Calculated properties

* Li2CaNpCl8 (space group P-1): r2SCAN+U mean Bader atomic volume of lithium 3.7 Å3, mean Bader atomic volume of calcium 13.6 Å3, mean Bader atomic volume of neptunium 18.5 Å3, mean Bader atomic volume of chlorine 35.7 Å3
* KYGeSe4 (space group P21): r2SCAN+rVV10 shifted to the HSE06 gap computed E_onset − E_g 0.13 eV, threshold energy for direct absorption of 10 per micrometer 3.23 eV, absorption coefficient at 589 nm from direct transitions 0.00 per μm, limiting efficiency of a 0.5-micrometre-thick solar cell based on the direct absorption spectrum 8.5 %